{"formula": "a-Al29.8Sr12.8O57.4", "xc": "r2SCAN+rVV10", "remark": "a learned potential made the glass", "Cahill-Pohl minimum thermal conductivity at 300 K [W/(m K)]": 1.1, "Cahill-Pohl minimum thermal conductivity at high temperature [W/(m K)]": 1.3, "longitudinal speed of sound [km/s]": 6.09, "transverse speed of sound [km/s]": 3.32}
{"formula": "a-Al28.7P8.1O63.2", "xc": "r2SCAN+rVV10", "remark": "a learned potential made the glass", "Cahill-Pohl minimum thermal conductivity at 300 K [W/(m K)]": 1.3, "Cahill-Pohl minimum thermal conductivity at high temperature [W/(m K)]": 1.6, "longitudinal speed of sound [km/s]": 7.00, "transverse speed of sound [km/s]": 3.93}
{"formula": "amorphous C92H8 at 3.156 g/cm³", "xc": "r2SCAN+rVV10", "remark": "a learned potential made the glass; the glass is under strong stress", "Cahill-Pohl minimum thermal conductivity at 300 K [W/(m K)]": 1.8, "Cahill-Pohl minimum thermal conductivity at high temperature [W/(m K)]": 6.2, "longitudinal speed of sound [km/s]": 16.1, "transverse speed of sound [km/s]": 10.2}
{"formula": "a-AsTe (atomic ratio As:Te = 29:71)", "xc": "r2SCAN+rVV10", "remark": "a learned potential made the glass; its conductivities tend to be high", "Cahill-Pohl minimum thermal conductivity at 300 K [W/(m K)]": 0.23, "Cahill-Pohl minimum thermal conductivity at high temperature [W/(m K)]": 0.23, "longitudinal speed of sound [km/s]": 2.14, "transverse speed of sound [km/s]": 1.13}
{"formula": "amorphous Si60Mg40 oxide", "xc": "r2SCAN+rVV10", "remark": "a learned potential made the glass", "Cahill-Pohl minimum thermal conductivity at 300 K [W/(m K)]": 1.2, "Cahill-Pohl minimum thermal conductivity at high temperature [W/(m K)]": 1.4, "longitudinal speed of sound [km/s]": 6.33, "transverse speed of sound [km/s]": 3.58}
{"formula": "a-Al21.5Ca10.2P7.4O60.9", "xc": "r2SCAN+rVV10", "remark": "a learned potential made the glass", "Cahill-Pohl minimum thermal conductivity at 300 K [W/(m K)]": 1.2, "Cahill-Pohl minimum thermal conductivity at high temperature [W/(m K)]": 1.4, "longitudinal speed of sound [km/s]": 6.49, "transverse speed of sound [km/s]": 3.55}
{"formula": "a-Si23.8Al6.9Zr3.8O65.5", "xc": "r2SCAN+rVV10", "remark": "a learned potential made the glass", "Cahill-Pohl minimum thermal conductivity at 300 K [W/(m K)]": 1.0, "Cahill-Pohl minimum thermal conductivity at high temperature [W/(m K)]": 1.2, "longitudinal speed of sound [km/s]": 5.84, "transverse speed of sound [km/s]": 3.46}
{"formula": "a-Zn20.5Sn19.7O59.8", "xc": "r2SCAN+rVV10", "remark": "a learned potential made the glass", "Cahill-Pohl minimum thermal conductivity at 300 K [W/(m K)]": 0.99, "Cahill-Pohl minimum thermal conductivity at high temperature [W/(m K)]": 1.1, "longitudinal speed of sound [km/s]": 5.40, "transverse speed of sound [km/s]": 2.74}
{"formula": "a-GeSbSe (atomic ratio Ge:Sb:Se = 21:39:40)", "xc": "r2SCAN+rVV10", "remark": "a learned potential made the glass; its conductivities tend to be high", "Cahill-Pohl minimum thermal conductivity at 300 K [W/(m K)]": 0.31, "Cahill-Pohl minimum thermal conductivity at high temperature [W/(m K)]": 0.32, "longitudinal speed of sound [km/s]": 2.60, "transverse speed of sound [km/s]": 1.43}
{"formula": "a-Si24.4Mg9.6La3O63", "xc": "r2SCAN+rVV10", "remark": "a learned potential made the glass", "Cahill-Pohl minimum thermal conductivity at 300 K [W/(m K)]": 1.1, "Cahill-Pohl minimum thermal conductivity at high temperature [W/(m K)]": 1.2, "longitudinal speed of sound [km/s]": 5.68, "transverse speed of sound [km/s]": 3.30}
{"formula": "a-Ta26.9Pb3O70.1", "xc": "r2SCAN+rVV10", "remark": "a learned potential made the glass", "Cahill-Pohl minimum thermal conductivity at 300 K [W/(m K)]": 0.67, "Cahill-Pohl minimum thermal conductivity at high temperature [W/(m K)]": 0.71, "longitudinal speed of sound [km/s]": 3.62, "transverse speed of sound [km/s]": 2.00}
{"formula": "a-Zr13.7Hf12.3Ge7.3O66.7", "xc": "r2SCAN+rVV10", "remark": "a learned potential made the glass", "Cahill-Pohl minimum thermal conductivity at 300 K [W/(m K)]": 0.97, "Cahill-Pohl minimum thermal conductivity at high temperature [W/(m K)]": 1.1, "longitudinal speed of sound [km/s]": 5.11, "transverse speed of sound [km/s]": 2.73}